First-principles data

Crystal, Space group, System, Theory, Result
Li₃Y(BO₃)₂, P2₁/c, 300 K, r2SCAN meta-GGA, heat-carrier mean free path (median) 25 nm; median v_g (heat carriers) 3.4 km/s; median τ_ph (heat carriers) 6.4 ps
CrFeIr₆, P4/mmm, -, r2SCAN meta-GGA, principal EFG component V_zz at the Cr site -0.34 ×10²¹ V/m²; EFG asymmetry parameter η at the Cr site 0.00; magnitude of e²qQ/h at the Cr site 1.24 MHz; highest pure quadrupole resonance frequency of chromium 0.621 MHz; principal EFG component V_zz at the Fe site -0.89 ×10²¹ V/m²; EFG asymmetry parameter η at the Fe site 0.00